Simulation summary

Crystal; Space group; System; Method; Remark; Result
K2NaCo(CN)6; P21/c; (001)-oriented surface, N termination above K and C, from the bulk band edges; HSE06; -; surface ionization potential 8.17 eV
Ag2HgSiTe4; I-42m; (001)-oriented surface, a half-occupied layer of Ag termination above 2 Te, from the bulk band edges; r²SCAN+rVV10; -; surface ionization potential 4.75 eV
RhTeBr; C2/m; sheet, 1 ML; rVV10; -; surface ionization potential 5.54 eV
Sr2CuAgAs2; P-6m2; (0001) surface, ending in half a plane of Sr over CuAs, from the bulk band edges; r2SCAN; The ionisation energy lies outside the usual range, so it may be wrong; surface ionization potential 1.48 eV
lanthanum nitride; I4mm; (110)-oriented surface; r2SCAN; -; surface ionization potential 2.76 eV
BaUTiO6; P21/c; (001)-oriented surface, O termination above TiO, from the bulk band edges; r2SCAN; -; surface ionization potential 6.33 eV
HgBiAs; P3m1; (11-20)-oriented surface, 4.1-Å-thick slab; LDA; -; surface ionization potential 4.65 eV
thiodithiazyl dichloride; -; sheet; HSE06; doubtful; ionization potential 6.99 eV